Calculations on Mn2VO5 (manganese vanadium oxide) (space group Pnma) with r2SCAN+U with the gap of HSE06, with independent particles yield a thin-film extinction coefficient (k) at λ = 248 nm of 0.74 and a refractive index n of the film at 248 nm of 2.57. Calculations on Hf4Ta2C5 (hafnium tantalum carbide) (space group R-3m) with r2SCAN+D4, with independent particles yield a thin-film extinction coefficient (k) at λ = 248 nm of 1.90 and a refractive index n of the film at 248 nm of 2.43. Calculations on Os5Al3 (space group P4/mmm) with r2SCAN, with independent particles yield a thin-film extinction coefficient (k) at λ = 248 nm of 2.51 and a refractive index n of the film at 248 nm of 1.93.